DFT results

1. Sc₂RhSi₂ (C2/m): r²SCAN PDOS(EF) of scandium 3d orbitals per eV per atom of Sc 0.73, PDOS(EF) of rhodium 4d orbitals per eV per atom of Rh 0.44, PDOS(EF) of silicon 3p orbitals per eV per atom of Si 0.20